Calculated properties

1. Ba2Se2SiTe2 (P2_1/m), for T = 600 K: r2SCAN+rVV10 frequency below which phonons contribute 50% of κ_L 28 cm⁻¹, frequency below which phonons contribute 90% of κ_L 90 cm⁻¹
2. AlMnS7Y3 (P6_3), for T = 600 K: r²SCAN frequency below which phonons contribute 50% of κ_L 42 cm⁻¹, frequency below which phonons contribute 90% of κ_L 100 cm⁻¹
3. Al2Mg2Se5 (P-3m1), for T = 300 K: r2SCAN+rVV10 frequency below which phonons contribute 50% of κ_L 63 cm⁻¹, frequency below which phonons contribute 90% of κ_L 118 cm⁻¹
4. B19 MoRh (Pmma), for T = 600 K: r²SCAN frequency below which phonons contribute 50% of κ_L 142 cm⁻¹, frequency below which phonons contribute 90% of κ_L 189 cm⁻¹
5. Se4Sn3 (R-3m), for T = 300 K: r2SCAN+rVV10 frequency below which phonons contribute 50% of κ_L 41 cm⁻¹, frequency below which phonons contribute 90% of κ_L 77 cm⁻¹
6. KBOC (R3m), for T = 600 K: r²SCAN frequency below which phonons contribute 50% of κ_L 130 cm⁻¹, frequency below which phonons contribute 90% of κ_L 789 cm⁻¹
7. Ga2GeSe (I-42d), for T = 600 K: r²SCAN frequency below which phonons contribute 50% of κ_L 47 cm⁻¹, frequency below which phonons contribute 90% of κ_L 111 cm⁻¹
8. MgSe4Zn3 (P-43m), for T = 600 K: r²SCAN frequency below which phonons contribute 50% of κ_L 45 cm⁻¹, frequency below which phonons contribute 90% of κ_L 95 cm⁻¹